C28H26Si2 (space group #2) was studied in rVV10 (remark: doubtful: the cell isn't fully relaxed), where its E_form equals -0.07 eV atom⁻¹. Pb2Pt3Se2 (space group #63) was studied in r²SCAN, where its E_form equals -0.42 eV atom⁻¹. Within rev-vdW-DF2, Y3Ga5O12 (space group Ia-3d) is found to have an E_form of -2.71 eV atom⁻¹. ZnMgCa2As2Cl2 (space group #156) was studied in r²SCAN, where its E_form equals -1.62 eV atom⁻¹. Within HSE06, SrLaAlO4 (space group I4mm) is found to have an E_form of -3.26 eV atom⁻¹. Within r2SCAN+rVV10, NH4Tl3Ge4Cl12 (space group #1) is found to have an E_form of -0.97 eV atom⁻¹. Within r²SCAN, GaCaSr (space group #12) is found to have an E_form of -0.33 eV atom⁻¹. Within r²SCAN, EuGa2Al2 (space group I4/mmm) is found to have an E_form of -0.49 eV atom⁻¹. CdMg2Se3 (space group #9) was studied in HSEsol, where its E_form equals -1.18 eV atom⁻¹. Within r2SCAN+rVV10, Ba2As2Se5 (space group #46) is found to have an E_form of -1.10 eV atom⁻¹. Within optPBE-vdW, TaNi2P2 (space group P-3m1) is found to have an E_form of -0.59 eV atom⁻¹. KCuCl2F (space group I4/mcm) was studied in r²SCAN, where its E_form equals -1.69 eV atom⁻¹. Zn2Rb2O3 (space group #12) was studied in r²SCAN, where its E_form equals -1.50 eV atom⁻¹. Within BLYP, Pd2YSiP (space group #107) (remark: doubtful: it includes the strain energy of another functional's geometry) is found to have an E_form of -0.82 eV atom⁻¹. Within SCAN+rVV10, GeZr3SnO10 (space group R3m) (remark: doubtful: it includes the strain energy of another functional's geometry) is found to have an E_form of -2.86 eV atom⁻¹. Ga2AgAsSe2 (space group #119) was studied in r²SCAN, where its E_form equals -0.49 eV atom⁻¹.